C2/m TaTe2(20-1) on Pmn21 Cu2ZnSiS4(010) was studied in r2SCAN+rVV10, where its shortest distance across equals 2.65 Å and its interface dipole equals -0.19 eV.
Nb2Se(100) (C2/m) on top of SrSnO3(001) (Pnma) was studied in r2SCAN+rVV10, where its shortest distance across equals 2.03 Å and its interface dipole equals -0.10 eV.
Y3Al5O12(110) (Ia-3d) on top of FeSe2(010) (Pnnm) was studied in r2SCAN+rVV10, where its shortest distance across equals 2.21 Å.
Within r2SCAN+rVV10, Au(110) (Fm-3m) on top of Sb2Se3(100) (Pnma) is found to have a shortest distance across of 2.56 Å and an interface dipole of 0.545 eV.
Within r2SCAN+rVV10, HfTe5(010) (Cmcm) on top of Rb2O(111) (Fm-3m) is found to have a shortest distance across of 3.63 Å and an interface dipole of 3.10 eV.
P63/mcm Y5Si3(0001) on P-3m1 La2O2S(0001) was studied in r2SCAN+rVV10, where its shortest distance across equals 2.20 Å and its interface dipole equals 1.19 eV.
CrSb(0001) (P6_3/mmc) on top of HfO2(101) (P4_2/nmc) was studied in r2SCAN+rVV10, where its shortest distance across equals 2.00 Å and its interface dipole equals 0.51 eV.
Within r2SCAN+rVV10, Pm-3m RuAl(100) on I4/mmm Ca4As2O(001) is found to have a shortest distance across of 2.50 Å and an interface dipole of 1.56 eV.
Pd(100) (Fm-3m) on top of LaLuO3(100) (Pnma) was studied in r2SCAN+rVV10, where its shortest distance across equals 2.03 Å and its interface dipole equals 1.34 eV.
ScB2(10-11) (P6/mmm) on top of FeGa3(101) (P4_2/mnm) was studied in r2SCAN+rVV10, where its shortest distance across equals 2.06 Å and its interface dipole equals -0.24 eV.
Ni3B(001) (Pnma) on top of GaN(10-10) (P6_3mc) was studied in r2SCAN+rVV10, where its shortest distance across equals 1.44 Å and its interface dipole equals 1.11 eV.
PdGa(100) (P2_13) on top of AgTaF6(001) (P4_2/mcm) was studied in r2SCAN+rVV10, where its shortest distance across equals 2.49 Å and its interface dipole equals -0.386 eV.
CdZnTe2(001) (P-4m2) [zincblende (100)] on top of GaSb(100) (F-43m), lattice match 2 was studied in r2SCAN+rVV10, where its shortest distance across equals 2.58 Å.
Zr2Si(101) (I4/mcm) on top of GaN(10-10) (P6_3mc) was studied in r2SCAN+rVV10, where its shortest distance across equals 2.09 Å and its interface dipole equals -0.95 eV.
Within r2SCAN+rVV10, Ti(10-11) (P6_3/mmc) on top of Zn2SnO4(101) (Imma) [spinel (111)] is found to have a shortest distance across of 1.86 Å and an interface dipole of 0.784 eV.
Pm-3m Ca3PN(110) on P3221 SiO2(10-11), fit 2 was studied in r2SCAN+rVV10, where its shortest distance across equals 1.67 Å.
Within r2SCAN+rVV10, CaAg(001) (Cmcm) on top of BaHfN2(001) (P4/nmm) is found to have a shortest distance across of 2.38 Å and an interface dipole of 2.11 eV.
P4/mmm FePt(001) on P-3m1 HfSe2(0001) was studied in r2SCAN+rVV10, where its shortest distance across equals 2.33 Å and its interface dipole equals -0.45 eV.
Co2FeAl(110) (Fm-3m) on top of BP(110) (F-43m) was studied in r2SCAN+rVV10, where its shortest distance across equals 2.06 Å and its interface dipole equals -0.52 eV.
Within r2SCAN+rVV10, SrAg5(0001) (P6/mmm) on top of CaNb2O4(010) (Pbcm) is found to have a shortest distance across of 2.95 Å and an interface dipole of 1.69 eV.
P63/mmc La(0001) on P42/mnm TiO2(110) was studied in r2SCAN+rVV10, where its shortest distance across equals 2.30 Å and its interface dipole equals -1.68 eV.
Y2C3(110) (I-43d) on top of BaPdS2(110) (Cmcm) was studied in r2SCAN+rVV10, where its shortest distance across equals 2.56 Å and its interface dipole equals 0.389 eV.
Within r2SCAN+rVV10, WP2(010) (Cmc2_1) on top of YOF(0001) (R-3m) is found to have a shortest distance across of 2.90 Å and an interface dipole of 0.02 eV.
Within r2SCAN+rVV10, Pd3S(110) (Cmcm) on top of CuNbO3(110) (C2/m) is found to have a shortest distance across of 2.07 Å and an interface dipole of -0.66 eV.